At the r²SCAN level, Ru2AlSi [Fm-3m, cubic] shows an absorption cross section per particle volume (C_abs/V) for a small sphere immersed in water, 400 to 700 nm of 10 μm²/μm³ and an absorption cross section per particle volume (C_abs/V) for a small sphere immersed in water, 700 to 1350 nm of 17 μm²/μm³.

According to r²SCAN, Y3PtZn3Ge2 [P-62m, hexagonal] has an average Bader volume per Y atom of 15.7 Å^3, an average Bader volume per Pt atom of 26.4 Å^3, an average Bader volume per Zn atom of 16.3 Å^3 and an average Bader volume per Ge atom of 27.1 Å^3.